GGA-PBEsol gives Na (Im-3m) (remark: doubtful) a mean linear thermal expansion coefficient at 300 K of 63.76 10⁻⁶/K, a mean Grüneisen parameter at 300 K of 1.307, a heat capacity at constant pressure at 300 K of 26.73 J/(mol K) and an entropy at 298.15 K of 49.09 J/(mol K). Experiment gives it a linear thermal expansion coefficient of 71 10⁻⁶/K (253 to 373 K), a Grüneisen parameter of 1.25 (293 K, from expansion), a heat capacity of 28.2 J/(mol K) (β, 298 K) and a standard entropy of 12.2 cal/(mol K) (298 K). PBEsol, harmonic, at constant volume gives LaAcBr6 (P-6) a harmonic heat capacity at 298 K by PBEsol of 195.2 J/(mol K). PBEsol, quasi-harmonic to first order, at constant pressure, with the electrons' part, if any predicts that otavite (cadmium carbonate) (CdCO3) (R-3c, rhombohedral) has a heat capacity at constant pressure at 300 K by PBEsol of 82.0 J/(mol K). In experiments on it, the heat capacity is 82 J/(mol K) (298 K). GGA-PBE predicts that lithium fluoride (LiF) has a mean linear thermal expansion coefficient at 300 K of 36.18 10⁻⁶/K, a mean Grüneisen parameter at 300 K of 1.797, a heat capacity at constant pressure at 300 K of 43.72 J/(mol K) and an entropy at 298.15 K of 37.88 J/(mol K). In experiments on LiF (Fm-3m), the linear thermal expansion coefficient is 35.5 10⁻⁶/K (NaCl structure, 300 K, X-ray diffraction), the Grüneisen parameter is 1.64 (NaCl structure, 298 K, thermodynamic), the heat capacity is 41.8 J/(mol K) (300 K) and the standard entropy is 35.65 J/(mol K) (298.15 K).